DFT results

Crystal & Space group & Functional & Static refractive index n(0) & Optical dielectric constant & 589 nm refractive index & Birefringence Δn at long wavelengths & Birefringence Δn at 589 nm & Direct optical absorption onset E$_{onset}$ at 1 μm⁻¹ [eV] \\
\hline
BiGa2AlS6 & C2/c & r²SCAN shifted to the HSE06 gap & 2.58 & 6.64 & 2.79 & 0.208 & 0.243 & 2.80 \\